Within HISS+SOC, Rh3NiAl4 [P4/mmm, No. 123] is found to have a conventional cell volume (Z = 1) of 101.0 Å³.
AlHf2NbO8 [I-4m2, No. 119] was studied in PBEsol, where its conventional cell volume equals 288.8 Å³, its number of formula units Z equals 2 and its volume per atom equals 12.03 Å³.
Within vdW-DF-cx, ordered KCl0.5Br0.5 [R-3m, No. 166] is found to have a conventional cell volume (hexagonal axes) of 405.0 Å³, a number of atoms in the cell of 12 and a volume per atom of 33.75 Å³.
Within PBEsol, wurtzite CdS [P63mc, No. 186] is found to have a conventional cell volume (4 atoms) of 99.29 Å³.
Within PBE, cubic BN is found to have a conventional cell volume (Z = 4) of 47.60 Å³ and a volume per atom of 5.950 Å³.
RbK2Cu3P2 [R-3m, No. 166] was studied in PET-MAD-S 1.6 (machine-learned potential), where its conventional cell volume (hexagonal axes) equals 572.5 Å³ and its number of atoms in the cell equals 24.
Within LAK, B2 PdAl [Pm-3m] is found to have a conventional cell volume of 29.55 Å³, a number of formula units Z of 1 and a volume per atom of 14.77 Å³.
Within PBEsol, ZnNi3O4 [Pm-3n, No. 223] is found to have a conventional cell volume (16 atoms) of 147.2 Å³.
MgHfIrZn [F-43m, No. 216] was studied in rVV10, where its conventional cell volume (Z = 4) equals 273.2 Å³.
Within PBEsol, Pt3Cu4Sn [C2/m] is found to have a conventional cell volume of 222.4 Å³ and a number of formula units Z of 2.
Fe2CoNi [P4/mmm] was studied in EAM (force field) (remark: doubtful: it relaxed to a cell whose proportions differ from the given one's by over 8%), where its conventional cell volume (12 atoms) equals 137.5 Å³ and its volume per atom equals 11.46 Å³.
Within PBEsol, In2GaPAs2 [I-4m2] is found to have a conventional cell volume of 304.6 Å³ and a number of formula units Z of 2.
RuCo3GeSi3 [R3, No. 146] was studied in r²SCAN, where its conventional cell volume (hexagonal axes) equals 279.6 Å³ and its number of atoms in the cell equals 24.
Within HSE06, TlPtAsO6 [P312, No. 149] is found to have a conventional cell volume (Z = 1) of 104.0 Å³ and a volume per atom of 11.56 Å³.
Within PBEsol, PbAl2ZrO6 [P4/mmm, No. 123] is found to have a conventional cell volume of 101.3 Å³ and a number of formula units Z of 1.
Within BEEF-vdW, ZnO [I4/m] is found to have a conventional cell volume (Z = 8) of 238.8 Å³ and a volume per atom of 14.92 Å³.
Within r²SCAN, In2GaAlP4 [P-42c] is found to have a conventional cell volume of 365.9 Å³, a number of atoms in the cell of 16 and a volume per atom of 22.87 Å³.
Within r²SCAN, Ga4NAs2P [R3m, No. 160] is found to have a conventional cell volume (hexagonal axes) of 461.0 Å³ and a number of formula units Z of 3.
Within r2SCAN+rVV10, BiTe [Fm-3m, No. 225] is found to have a conventional cell volume (Z = 4) of 266.0 Å³.
Within LDA, MgPd2Ag [P4/mmm, No. 123] is found to have a conventional cell volume of 59.95 Å³ and a number of atoms in the cell of 4.
Sr3Ni2O5 [Immm, No. 71] was studied in r²SCAN, where its conventional cell volume equals 271.0 Å³ and its number of atoms in the cell equals 20.
Sc3Zr [P-6m2, No. 187] was studied in r2SCAN-L, where its conventional cell volume (Z = 1) equals 96.74 Å³.
Within LDA, SbAlSeTe2 [R3m, No. 160] is found to have a conventional cell volume (hexagonal axes) of 400.4 Å³ and a number of atoms in the cell of 15.
TiSn2Se6 [P-3m1, No. 164] was studied in PBE+rVV10L, where its conventional cell volume equals 227.5 Å³, its number of formula units Z equals 1 and its volume per atom equals 25.27 Å³.
alpha-MnAs was studied in PBE0, where its conventional cell volume (4 atoms) equals 74.64 Å³.
Mg3Zr4N7 [R3m, No. 160] was studied in r²SCAN, where its conventional cell volume (hexagonal axes) equals 529.2 Å³, its number of formula units Z equals 3 and its volume per atom equals 12.60 Å³.
Ba2SnPbOs2O12 [C2, No. 5] was studied in r²SCAN, where its conventional cell volume equals 589.1 Å³ and its number of formula units Z equals 2.
Within MACE-MPA-0 (machine-learned potential), Ti4NbN5 [R-3m] is found to have a conventional cell volume (hexagonal axes, 30 atoms) of 293.7 Å³.
calcite-type MgCO3 was studied in PET-MAD-S 1.6 (machine-learned potential), where its conventional cell volume (hexagonal axes, 30 atoms) equals 278.4 Å³ and its volume per atom equals 9.282 Å³.
SrRhAsO6 [P312, No. 149] was studied in r²SCAN, where its conventional cell volume (Z = 1) equals 118.4 Å³ and its volume per atom equals 13.16 Å³.
CsIn(TeO3)BrCl [P-1, No. 2] was studied in HSE06, where its conventional cell volume equals 415.4 Å³ and its number of atoms in the cell equals 16.
Within r2SCAN+D3(BJ), β-GaS [P63/mmc] is found to have a conventional cell volume (Z = 4) of 171.9 Å³.